Simulation summary

Within DFT-PBEsol, tetragonal Al2Se2Te (I41md, tetragonal) (-1.5% [100] uniaxial strain) is found to have a mean atomic volume of 27.7 Å^3/atom.
Within r2SCAN+rVV10, Sr2InTeS5 (Cmc21) is found to have a shortest Te–S bond length of 2.43 angstrom, a shortest In–S bond length of 2.44 angstrom and a shortest Sr–S bond length of 3.00 angstrom.